DFT results

Na3VO4·3H2O (space group R3) | r2SCAN | maximum Pockels coefficient r_max 3.27 pm/V | maximum n³r 13.8 pm/V | largest n³r divided by the dielectric constant along the field 2.09 pm/V
CsWAsO6 (space group Ima2) | r2SCAN shifted to the HSE06 gap | a-axis refractive index at 589 nm 2.12 | nb(589 nm) 2.20 | refractive index at 589 nm for light polarized along c 2.15
P63/mmc Zr(10-11) on Pnma SrIn2O4(100) | r2SCAN+rVV10 with HSE06 band edges (remark: this method failed a lab check: a barrier's change between two metals on one substrate) | Schottky barrier to the conduction band -0.35 eV | Schottky barrier to the valence band 3.84 eV
alpha-NaMnO2 (space group C2/m) | r2SCAN+U | one-dimensional rms displacement of Na atoms at 0 K 0.059 Å | one-dimensional rms displacement of Mn atoms at 0 K 0.039 Å | one-dimensional rms displacement of O atoms at 0 K 0.055 Å
film of cubic hafnium carbide (100) on cubic ScPt3(100) | r2SCAN+rVV10 | work of separation (WoS) 3.11 J m⁻² | minimum interfacial distance 2.14 Å | ΔΦ (HfC relative to ScPt3) -1.16 eV
AuBr (space group I41/amd) | HSE06@PBE | calculated min. direct gap 2.641 eV
Pb2Sn2S3Se (space group Pm), Al substituting for Sn (next to 4 S and 2 Se), 1 in 8 | PBEsol | lattice parameter a 7.203 Å | unit-cell parameter b 4.100 Å | c-axis length 7.203 Å | average of the 6 shortest interatomic distances from the doping site 2.642 Å | relative change in volume per atom -0.933 %
TaFeCoPt (space group Pmmm) | r2SCAN | bulk modulus K 240 GPa
SrCaH2Cl2 (space group P4mm) | r2SCAN | energy separation between the two highest valence bands 0.34 eV
AgInGa4Te8 (space group C2) | r2SCAN + spin-orbit coupling (remark: The undoped crystal's own electrons and holes change the coefficient by 10 μV/K or more up to 10¹⁸ per cm³ at 600 K and up to 10¹⁹ at 900 K, and the second set's often at heavier doping and lower temperature too. Those values, of which some even have their sign reversed, hang on the gap, and on giving electrons and holes the same relaxation time. r2SCAN usually makes a gap too narrow. HSE06 gives these bands a gap of 0.75 eV) | intrinsic S at 300 K -380 μV K⁻¹ | intrinsic S at 600 K -244 μV K⁻¹ | intrinsic S at 900 K -189 μV K⁻¹
La6Ru2Zn (space group C2/m) | r2SCAN | La 5d electron count per atom (filled states) 2.3 | occupied La 5d band centre relative to EF -1.47 eV | La 4f electron count per atom (filled states) 0.2 | occupied La 4f band centre relative to EF -1.46 eV | Ru 4d electron count per atom (filled states) 7.3 | occupied Ru 4d band centre relative to EF -2.12 eV
wolframite-type ScTaO4 (space group P2/c) | GW (G0W0@r2SCAN) | calculated bandgap 6.35 eV